Computed values

Cs2TlMoF6 (Fm-3m) by HSE06 => optical birefringence at a wavelength of 193 nm based on the HSE06 electronic structure 0.000, HSE06 refractive index at 193 nm 2.28